Computed values

Task: estimate the r²SCAN result for RhZn13 (C2/m).
Answer: total magnetic moment per atom 0.0 μB per atom

Q: What does r2SCAN+rVV10 give for AgBiI$_4$ (No. 10)?
A: The total magnetic moment per atom is 0.0 μB per atom.

Task: estimate the r²SCAN result for AgOSbTh (No. 129).
Answer: total magnetic moment per atom 0.0 μB per atom

Task: estimate the r²SCAN result for NiSnSr$_8$ (No. 187).
Answer: total magnetic moment per atom 0.0 μB per atom

Q: What does r2SCAN+rVV10 give for Ag$_2$GeS$_4$Sr (No. 121)?
A: The total magnetic moment per atom is 0.0 μB per atom.

Task: estimate the r2SCAN+rVV10 result for BrGaO (No. 29).
Answer: total magnetic moment per atom 0.0 μB per atom

Q: What does GGA-PBE give for Cs$_2$GdI$_6$Rb (No. 146)?
A: The total magnetic moment per atom is 0.7 μB per atom.

Q: What does r2SCAN+rVV10 give for Ag$_4$BrCuI$_4$ (No. 79)?
A: The total magnetic moment per atom is 0.0 μB per atom.